Calculated properties

r²SCAN run on YbZnSn (No. 186) finished: r2SCAN electron-phonon resistivity at 300 K in the lowest-resistivity direction = 14.46 uOhm cm
PBEsol run on chalcopyrite zinc tin arsenide finished: a = 5.845 angstrom, cell length c = 11.75 angstrom, calculated density = 5.527 g/cm³, mean NN distance = 2.495 angstrom [lab value: a = 5.852 Å, density 5.53 g/cm³ (298 K, pycnometry)]
r²SCAN run on shandite Rh3Tl2S2 finished: calculated density = 9.87 g/cm³, energy relative to competing phases = -53 meV/atom, cohesive energy of the solid = 4.18 eV/atom, electronic density of states at the Fermi level N(EF) = 0.58 per eV per atom
PBEsol run on boron subphosphide (No. 166), biaxially strained by +2.4% in the (0001) plane (remark: without LO-TO splitting) finished: highest phonon wavenumber at q = 0 (without LO–TO splitting) = 1023 cm-1